DFT results

## CsAlO2 (space group Fd-3m), electrons
r2SCAN with spin–orbit coupling results
highest power factor normalised by the relaxation time at room temperature: 31 ×10¹⁰ W/(m K² s)
highest power factor normalised by the relaxation time at 600 K: 68 ×10¹⁰ W/(m K² s)
highest power factor normalised by the relaxation time at 900 K: 96 ×10¹⁰ W/(m K² s)

## tetragonal ordered Sr0.5Ba0.5O (space group I4_1/amd, No. 141)
r2SCAN results
lowest zone-centre optic mode frequency (negative when imaginary): 90.99 cm^-1
lattice thermal conductivity at room temperature, averaged over x, y and z: 2.869 W/m-K
κL (⊥ c, 300 K): 2.907 W/m-K
phonon thermal conductivity along the c-axis at room temperature: 2.792 W/m-K
isotopically pure lattice thermal conductivity κ_pure at room temperature, averaged over x, y and z: 2.871 W/m-K